Formula; Theory; Remark; Result
InAs–Al0.7P0.3O1.8 interface; dielectric-dependent PBE0; "a learned potential made the glass; this method failed its lab check"; theoretical dielectric film band gap (E_g) 8.593 eV
Rb2S(111)/Si(110) stack, coincidence cell 2; r2SCAN+rVV10 with HSE06 band edges; -; "valence-band edge of Rb2S above that of Si -0.0394 eV; conduction-band edge of Rb2S above that of Si 1.80 eV"